First-principles data

Within HSE06, the V-Ag-Cu compound VAg3Cu2 (space group P4/mmm, tetragonal) (remark: not the ground state; doubtful) is found to have an average volume per atom of 15 Å³/atom.
2H-WTe2 (space group P63/mmc) was studied in G0W0 from r²SCAN, with spin-orbit coupling where it matters, at 300 K, where its conduction-band density of states mass from G₀W₀ equals 1.93 m_0.
Within r2SCAN, Ba2Ni2Sb2N (space group C2/m, monoclinic) is found to have a logarithmic volume derivative of the magnetic moment of 3.32 and an incompressibility K of 49.9 GPa.
K2TeS3 (space group P21/c) was studied in HSE06, where its computed energy band gap equals 3.3 eV.
dibarium trisilicate (space group P21/c, monoclinic) was studied in r2SCAN, where its calculated density equals 3.95 g cm⁻³, its formation energy with respect to competing phases equals 0 meV atom⁻¹ and its cohesion energy equals 6.34 eV atom⁻¹. In experiments on it, the density is 3.93 g/cm³.
The (113) face of Li-Pt-Al compound LiPt2Al (space group P4/mmm, tetragonal) was studied in r2SCAN, where its γ_surf equals 1.5 J/m2.
the (131) LiB6C surface (space group Amm2, orthorhombic) was studied in r2SCAN (remark: may be polar), where its γ_surf equals 3.1 J/m2.
MgV3O7 (magnesium vanadium oxide) (space group Pnma, orthorhombic) was studied in HSE06, where its ion-clamped dielectric constant equals 3.65, its refractive index n equals 1.91, its birefringence equals 0.064, its reflectivity below the band gap equals 0.098 and its electronic contribution to the polarizability equals 14.7 Å³ per formula unit.
Se5S3 (space group P1) (at 8 GPa) was studied in HSE06+D3 (remark: without LO-TO splitting), where its highest Γ-point phonon frequency equals 438 cm⁻¹.
Within r²SCAN+U+rVV10, Rb3LiMn2Br8 (space group P-3m1) is found to have an EFG tensor eigenvalue Vzz for Li of -0.011 ×10²¹ V/m², an EFG asymmetry (Li) of 0.01, an absolute value of eQV_zz/h at the lithium nucleus of 0.011 MHz, a highest ν_NQR(Li) of 0.005 MHz, an EFG tensor eigenvalue Vzz for Mn of -3.32 ×10²¹ V/m² and an EFG asymmetry (Mn) of 0.00.
Zr2IrSi (space group Amm2) was studied in r2SCAN, where its EFG asymmetry (Si) equals 0.10.
Within r2SCAN, Ca4N2S (space group Cmcm, orthorhombic) is found to have a 2p orbital population per N atom (occupied states) of 4.9, a barycentre of the filled part of the N 2p band referenced to the valence band edge Ev of -0.82 eV, a 3p orbital population per S atom (occupied states) of 5.4 and a barycentre of the filled part of the S 3p band referenced to the valence band edge Ev of -3.16 eV.
the ZnSnP2 (101) [I-42d]/CdSnP2 (101) [I-42d] interface, fit 3 was studied in r²SCAN+rVV10 (remark: not checked against measurements), where its valence-band edge of the film above that of the substrate equals 0.08 eV and its conduction-band edge of the film above that of the substrate equals 0.53 eV.
Within HSE06, Li3LuO3 (lithium lutetium oxide) (space group R-3, rhombohedral) is found to have a computed minimum vertical gap between the valence and conduction bands of 6.30 eV.
Within r2SCAN, the Ba-Au-Sn compound BaAu4Sn (space group Cmcm, orthorhombic) is found to have an Au–Sn nearest-neighbor distance of 2.69 Å and a Ba–Au nearest-neighbor distance of 3.47 Å.
Within SevenNet-0+D3(BJ) (machine-learned potential), wurtzite CdO (space group P63mc) is found to have an ω_max(Γ) of the simulation cell of 432.4 cm⁻¹.
Within r2SCAN, the La-Cu-Ga compound La2CuGa3 (space group P-6m2, hexagonal) is found to have a CIELAB lightness of 74, an a* value of -1, a yellowness (b*) of 4 and a C*ab of 5.
Within r2SCAN, the Mg-Pd-Al compound Mg16PdAl12 (space group Cm, monoclinic) is found to have an EFG tensor eigenvalue Vzz for Pd of -3.90 ×10²¹ V/m², an EFG asymmetry (Pd) of 0.58, an absolute value of eQV_zz/h at the palladium nucleus of 62.2 MHz and a highest ν_NQR(Pd) of 17.6 MHz.
AgZn2(PO4)2 (space group P21/c, monoclinic) was studied in r2SCAN, where its maximum atomic magnetic moment μ_max equals 0.49 μB, its net magnetization equals 0.00 T and its E(lowest non-FM order) − E(FM) equals -3 meV per magnetic atom.
the Mg-Ag compound MgAg8 (space group I4/mmm, tetragonal) was studied in r2SCAN (remark: metallic, and in good metals electrons carry most of the heat), where its K/G equals 3.32, its speed of sound (longitudinal) equals 3.79 km/s, its transverse acoustic velocity equals 1.76 km/s, its average sound velocity equals 1.98 km/s, its Debye temperature equals 228 K and its lower limit of lattice thermal conductivity equals 0.61 W/mK.
Within r2SCAN, ScCoSi (scandium cobalt silicide) (space group Pnma, orthorhombic) is found to have an axial strain εa (%) at a volume strain of 1% of 0.37, a Δb/b (%) per 1% ΔV/V of 0.27 and a percent expansion of the c axis for 1% volume expansion of 0.36.
Within MS2, the Mg-Zr-Pd-Al compound MgZrPdAl (space group F-43m, cubic) is found to have an enthalpy of formation of -0.5 eV atom⁻¹.
Within MACE-MPA-0 (machine-learned potential), the Zr-Ir-Rh-Zn compound Zr3IrRh2Zn3 (space group P-62m, hexagonal) (remark: without LO-TO splitting) is found to have a highest Γ-point phonon frequency of 195 cm⁻¹.
NiPtHfO6 (nickel platinum hafnium oxide) (space group P42nm, tetragonal) (for T = 600 K) was studied in r²SCAN+U, where its third- to second-order force ratio F3/F2 in percent at classical thermal displacements equals 21, its percentage share of four-phonon interactions in the scattering of heat-conducting phonons equals 11 and its tunnelling contribution as a percentage of thermal conductivity equals 12.
La2O2(O2) (space group C2/m, monoclinic) was studied in HSE06, where its computed minimum vertical gap between the valence and conduction bands equals 5.39 eV, its calculated density equals 6.14 g cm⁻³ and its formation energy with respect to competing phases equals -44 meV atom⁻¹.
TiNbMoSi (titanium niobium molybdenum silicide) (space group P4mm, tetragonal) was studied in MS0, where its computed energy band gap equals 0.0 eV.
AgCu2 (space group Cmcm) was studied in r2SCAN, where its D(E) averaged from about 0.4 eV below to about 0.4 eV above EF equals 0.287 states/eV per atom.
Within r²SCAN+U, neptunium(IV) chloride (space group I41/amd, tetragonal) is found to have a net magnetic moment μ of 0.6 Bohr magnetons per atom.
BaPtGe3 (space group I4mm) was studied in r2SCAN, where its calculated density equals 8.44 g cm⁻³, its formation energy with respect to competing phases equals -60 meV atom⁻¹, its cohesion energy equals 4.55 eV atom⁻¹ and its electronic DOS g(EF) equals 0.31 per eV per atom.
ordered In0.75Ga0.25Bi (space group P-43m, cubic) was studied in r²SCAN+rVV10, where its net magnetic moment μ equals 0.0 Bohr magnetons per atom.
Within r2SCAN, (H3O)K(HSO4)2 (space group P21/c, monoclinic) is found to have an electron effective mass along the b axis of 0.56 m_0, an electron effective mass at 8° from the c axis of 0.58 m_0 and a me* (8° from a*) of 0.59 m_0.
The (112) face of Cs4VSe4 (cesium vanadium selenide) (space group I41/acd, tetragonal) was studied in r2SCAN, where its γ_surf equals 0.2 J/m2.